First-principles data

crystal & space group & case & experimental value & functional & result \\
\hline
C16H28N6O18P4Zn2 & P-1 & - & - & r2SCAN+rVV10 & E$_f$ -0.78 eV atom⁻¹ \\
orthorhombic Sr$_2$WO$_5$ & Pnma, #62 & electrons & - & r2SCAN+SOC & thermopower S with 1e+18 carriers/cm³ at 900 K -745 μV K⁻¹; thermopower S with 1e+19 carriers/cm³ at 900 K -546 μV K⁻¹; thermopower S with 1e+20 carriers/cm³ at 900 K -347 μV K⁻¹; thermopower S with 1e+21 carriers/cm³ at 900 K -140 μV K⁻¹ \\
hexagonal Tb$_3$Co$_{11}$B$_4$ (10$\bar{1}$0) surface & P6/mmm, #191 & terminated by Tb$_3$Co$_3$ over CoB$_2$ & - & r2SCAN meta-GGA & work function 3.81 eV \\
monoclinic CdZnSbAs (111) surface & P2$_1$/c, #14 & - & - & r2SCAN meta-GGA & surface energy per unit area 0.46 J m-2 \\
tetragonal TiTa$_2$O$_6$ & P4$_2$/mnm, #136 & - & - & r2SCAN+U & modulus of the Ti atomic spin moment with SO coupling 1.15 Bohr magnetons \\
monoclinic RbAcW$_2$O$_8$ & C2/m, #12 & - & - & r2SCAN meta-GGA & distance to the convex hull 0.0 meV atom⁻¹; cohesive energy (E$_{coh}$) 6.36 eV atom⁻¹; ρ$_{calc}$ 7.26 g/cm³; formation energy per atom including spin-orbit coupling -2.768 eV atom⁻¹ \\
trigonal Rb$_3$AcNb$_2$O$_8$ & P$\bar{3}$m1, #164 & - & - & r2SCAN+SOC & spin-splitting energy ΔE (VB) 0.00 meV; α (VB spin splitting) 0.00 eV Å; CB spin splitting 0.00 meV; CB spin-splitting coefficient α 0.00 eV Å \\
Im$\bar{3}$m Mo(110)/Pn$\bar{3}$m Cu$_2$O(110) interface & - & - & - & r2SCAN+rVV10 & shortest nearest-neighbour distance across the interface 1.99 angstrom \\
Sc6Sb2As3Te & C2/m & - & - & r2SCAN meta-GGA & electric field gradient V$_{zz}$ at Sb -1.08 ×10²¹ V/m²; η$_Q$(Sb) 0.29; modulus of the antimony nuclear quadrupole coupling e²Qq/h 14.2 MHz; highest zero-field quadrupole resonance frequency of the Sb nuclei 4.19 MHz; electric field gradient V$_{zz}$ at Te 2.56 ×10²¹ V/m²; η$_Q$(Te) 0.32 \\
orthorhombic SnGeSe$_2$ & Pmc2$_1$, #26 & - & - & HSE06 hybrid DFT & calculated E$_g$ (direct) 1.48 eV \\
cubic Fr$_2$OsCl$_6$ & Fm$\bar{3}$m, #225 & - & - & r2SCAN+rVV10 & E$_f$ -1.52 eV atom⁻¹ \\
Ca2HgO2Cl2 & C2/m & - & - & DFT-LDA & isotropic aggregate V$_S$ 2.163 km s⁻¹; Debye temperature (elastic) 270.5 K \\
tetragonal GdHg$_2$Sn & P4/mmm, #123 & - & - & r2SCAN meta-GGA & calculated energy band gap 0.00 eV \\
trigonal KCaBe$_2$(BO$_3$)$_2$F (0001) surface & P$\bar{3}$1c, #163 & terminated by Be over BO$_3$ and, on the other side, terminated by KF over Be & - & r2SCAN meta-GGA & average surface formation energy 0.37 J m-2; mean tensile surface stress τ (in-plane average) 0.2 N/m \\
rhombohedral InGaAsTe & R3m, #160 & - & - & r2SCAN meta-GGA & E$_f$ -0.22 eV atom⁻¹ \\
beta-Ga$_2$Se$_3$ & Cc, #9 & - & Ga2Se3 (phase not stated): cohesive energy 3.37 eV per atom (heats of formation) & r2SCAN meta-GGA & distance to the convex hull 0.0 meV atom⁻¹; cohesive energy (E$_{coh}$) 3.36 eV atom⁻¹; ρ$_{calc}$ 4.95 g/cm³ \\
GdB$_6$/O-terminated diamond(111) Schottky junction & - & - & - & r2SCAN meta-GGA & interface energy -7.40 J m-2 \\
trigonal MnPS$_3$ & P$\bar{3}$1m, #162 & at 300 K & - & r2SCAN+rVV10 & 100 × F$_{cubic}$/F$_{harmonic}$ at classical thermal displacements 16; four-phonon share of heat-carrying phonon scattering in per cent 8; percentage of κ$_{lat}$ carried by phonon coherences 3 \\
cubic Mn$_4$N$_3$ & Pm$\bar{3}$m, #221 & - & - & r2SCAN meta-GGA & largest atomic magnetic moment 3.33 Bohr magnetons; magnetization 0.02 T; Fermi-level spin polarization magnitude 17 %; E(lowest non-FM order) − E(FM) -124 meV per magnetic atom \\
NaCeCu2F8 & I422 & - & - & r2SCAN+U & net magnetization 0.00 Bohr magnetons per atom \\
trigonal In$_2$AlAs$_2$Sb & P3m1, #156 & on the lattice of In2AlP2Sb & - & MACE-MPA-0 (machine-learned potential) & wavenumber of the lowest-lying optical phonon at the Brillouin zone centre (negative if imaginary) 31.95 cm^-1 \\
monoclinic Co$_3$Nb(PO$_4$)$_4$ & Pm, #6 & - & - & r2SCAN+U & Pugh ratio (K/G) 1.25; longitudinal wave speed c$_L$ 5.35 km s⁻¹; shear wave velocity 3.33 km s⁻¹; average sound velocity 3.67 km s⁻¹; T$_{Debye}$ 479 K; κ$_{min}$ 1.3 W m⁻¹ K⁻¹ \\
tetragonal Ga$_3$AlP$_4$ & I$\bar{4}$2m, #121 & - & - & r2SCAN meta-GGA & average Ga Bader charge 0.91 e; average Al Bader charge 2.19 e; average P Bader charge -1.23 e \\
rhombohedral Zr$_3$TaFe$_8$ & R3m, #160 & - & - & r2SCAN meta-GGA & Ta local moment -0.73 Bohr magnetons \\